Calculated properties

crystal	functional	remark	result
LaSe(100) on top of Bi₂SiO₅(110)	r²SCAN+rVV10	-	smallest cross-interface atomic separation 2.19 angstrom; interfacial dipole energy -0.263 eV
amorphous Ge23Sn14Si6Te57	r²SCAN with HSE06's shift	a learned potential made the glass; this method failed a lab check: Tauc gap, between like materials	theoretical band gap energy by the Tauc method 0.285 eV